First-principles data

Q: What does DFT-r2SCAN give for CuAu₆ (space group P4/mmm, tetragonal)?
A: The distance to the convex hull is 64 meV per atom, the atomisation energy per atom is 3.45 eV/atom, the electronic DOS g(EF) is 0.23 per eV per atom, the unenhanced Sommerfeld coefficient γ is 3.78 mJ/(mol K²), the crystal density is 16.35 g/cm^3 and the ΔHf (incl. SOC) is 0.039 eV/atom.

Task: estimate the DFT-r2SCAN result for GaP (gallium phosphide) (space group P4₂/mnm, tetragonal).
Answer: S_vib at 50 K 4.6 J/(mol K), S_vib at 100 K 15.4 J/(mol K), S_vib at 200 K 36.4 J/(mol K), S_vib at 298 K 52.8 J/(mol K), S_vib at 600 K 85.2 J/(mol K) and S_vib at 1000 K 110.2 J/(mol K)
When GaP (F-43m) is measured, the standard entropy is 52.33 J/(mol K) (298 K).

Q: What does DFT-r2SCAN give for MgZnGa₃ (space group P2₁/m, monoclinic)?
A: The distance to the convex hull is 87 meV per atom, the atomisation energy per atom is 2.35 eV/atom, the electronic DOS g(EF) is 0.35 per eV per atom, the unenhanced Sommerfeld coefficient γ is 4.10 mJ/(mol K²) and the crystal density is 5.57 g/cm^3.

Task: estimate the DFT-r2SCAN result for Ni₂MnSi (space group P4/mmm, tetragonal).
Answer: distance to the convex hull 112 meV per atom, atomisation energy per atom 4.70 eV/atom, electronic DOS g(EF) 0.43 per eV per atom, unenhanced Sommerfeld coefficient γ 4.00 mJ/(mol K²) and crystal density 7.30 g/cm^3

Q: What does PBEsol+DMFT give for ScNb₄Fe₅ (space group P4/mmm, tetragonal)?
A: The γel is 65.42 mJ/(mol K²).

Q: What does PBEsol+DMFT give for Zr₂Ti₃VO₂ (space group Imm2, orthorhombic) (-1.2% uniaxial strain along [010])?
A: The γel is 15.856 mJ/(mol K²).

Task: estimate the DFT-r2SCAN result for YCuZnAs₂ (space group P3m1, trigonal).
Answer: S_vib at 50 K 21.0 J/(mol K), S_vib at 100 K 66.5 J/(mol K), S_vib at 200 K 137.5 J/(mol K), S_vib at 298 K 184.0 J/(mol K), S_vib at 600 K 269.0 J/(mol K) and S_vib at 1000 K 332.0 J/(mol K)

Task: estimate the DFT-r2SCAN result for La₄Ga₂Ge₅ (space group P2/m, monoclinic).
Answer: distance to the convex hull 35 meV per atom, atomisation energy per atom 4.54 eV/atom, electronic DOS g(EF) 0.34 per eV per atom, unenhanced Sommerfeld coefficient γ 8.8 mJ/(mol K²) and crystal density 6.52 g/cm^3

Task: estimate the DFT-r2SCAN result for Y₂Mg₂Cu₃ (space group C2/m, monoclinic).
Answer: distance to the convex hull 95 meV per atom, atomisation energy per atom 3.45 eV/atom, electronic DOS g(EF) 0.50 per eV per atom, unenhanced Sommerfeld coefficient γ 8.26 mJ/(mol K²) and crystal density 4.88 g/cm^3

Q: What does r2SCAN+U give for Sm₂MnTiO₆ (space group P2₁/c, monoclinic)?
A: The S_vib at 50 K is 15 J/(mol K), the S_vib at 100 K is 54 J/(mol K), the S_vib at 200 K is 139 J/(mol K), the S_vib at 298 K is 212 J/(mol K), the S_vib at 600 K is 366 J/(mol K) and the S_vib at 1000 K is 489 J/(mol K).

Q: What does DFT-r2SCAN give for Ba₄PdO₆ (space group R3̄c, rhombohedral)?
A: The molar heat capacity at constant volume at 50 K is 64 J/(mol K), the molar heat capacity at constant volume at 100 K is 129 J/(mol K), the molar heat capacity at constant volume at 200 K is 207 J/(mol K), the molar heat capacity at constant volume at 298 K is 239 J/(mol K), the molar heat capacity at constant volume at 600 K is 264 J/(mol K) and the molar heat capacity at constant volume at 1000 K is 271 J/(mol K).

Q: What does DFT-r2SCAN give for GaAl₂N₃ (space group Imm2, orthorhombic)?
A: The wavenumber of the lowest-lying optical phonon at the Brillouin zone centre (negative if imaginary) is 217.6 cm^-1, the coefficient of linear expansion at 300 K averaged over the three principal axes is 3.123 ppm/°C, the thermodynamic Grüneisen parameter γth at 300 K is 0.798, the constant-pressure heat capacity (Cp) at 300 K is 94.56 J/(mol K) and the 298.15 K entropy is 70.86 J/(mol K).

Task: estimate the PBEsol+DMFT result for MnAl₆Ga₂ (space group P6̄2m, hexagonal).
Answer: γel 7.731 mJ/(mol K²)

Task: estimate the DFT-r2SCAN result for Mg6GeO8 (space group Fm-3m).
Answer: molar heat capacity at constant volume at 50 K 10 J/(mol K), molar heat capacity at constant volume at 100 K 63 J/(mol K), molar heat capacity at constant volume at 200 K 195 J/(mol K), molar heat capacity at constant volume at 298 K 270 J/(mol K), molar heat capacity at constant volume at 600 K 344 J/(mol K) and molar heat capacity at constant volume at 1000 K 363 J/(mol K)

Task: estimate the PET-MAD, harmonic, at constant volume, on a structure that the potential relaxed and DFT didn't result for Pd₂SnRuTe₆ (space group P2/m, monoclinic).
Answer: constant-volume heat capacity CV at 298 K (MLIP, harmonic approximation) 241 J/(mol K)

Task: estimate the r2SCAN, harmonic result for Y₃Cu₄Ge₄ (space group Immm, orthorhombic) (element: Y).
Answer: r2SCAN first phonon gap ω_top/ω_bottom (no gap = 1) 1, DFT-r2SCAN zero point energy 28.4 meV per atom, vibrational entropy S_vib at 298 K (r2SCAN) 382 J/(mol K), centroid of the Y-projected phonon DOS calculated with r2SCAN 151 cm^-1, yttrium mean force constant ⟨F⟩ calculated with r2SCAN 129 N/m and RMS displacement of Y along one axis at 0 K (r2SCAN) 0.0374 Å